DFT results

Rh3IrAl4 [P4/mmm] / DFT-PBEsol / conventional cell volume: 105.5 Å³ / number of atoms in the cell: 8